| Formula | Case | Functional | Remark | Most positive stable charge state [e] |
|---|---|---|---|---|
| cubic diamond (C) | substitutional Si impurity next to a substitutional Sn impurity | HSE06 | shallow levels aren't counted | 2 |